Computed values

crystal & space group & functional & remark & result \\
\hline
V4SrO10 & No. 8 & r2SCAN+U & - & net magnetic moment per formula unit 2.00 μB \\
Au8Cu2Ni & No. 12 & r²SCAN & - & total spin moment 0.00 μB per formula unit \\
FeCa2O4 & No. 61 & r2SCAN+U & the magnetic order is undecided & net moment per formula unit 4.00 μB \\
Al22GdSi6BO48 & No. 6 & r²SCAN & the magnetic order is undecided & net magnetic moment 7.00 μB/formula unit \\
Ti4GaC2 & Cmcm & r²SCAN & - & total magnetic moment per formula unit 0.00 μB \\
CrPt7 & Fm-3m & OFR2 & - & magnetic moment 3.69 μB/formula unit \\
ZrVSe4 & P2/m & vdW-DF & - & magnetic moment 1.13 μB per formula unit \\
Rb2ZnSiO4 & Pc & PBE & - & net moment per formula unit 0.00 μB \\
RuPuB4 & No. 65 & r²SCAN & - & magnetic moment per formula unit 0.00 μB \\
LaFe4Sb12 & Im-3 & PBE & other calculations of this phase find no net moment & net magnetic moment 0.97 μB/formula unit \\
SnBa2Cs2Se & No. 166 & r²SCAN & - & magnetic moment per formula unit 0.00 μB \\
MnFrBr3 & No. 194 & r2SCAN+rVV10 & not the ground state & net magnetic moment per formula unit 5.0 μB \\
MoTaBa2O6 & No. 123 & r²SCAN & - & total spin moment 0.00 μB/formula unit \\
antiperovskite IrMn3N & - & r²SCAN & - & net magnetic moment 0.00 μB/formula unit \\
Fe10V2Tb & No. 71 & r²SCAN & 4f moments left out & total magnetic moment 19.81 μB/formula unit \\
ThTe3 & No. 11 & r2SCAN+rVV10 & - & total spin moment per formula unit 0.00 μB \\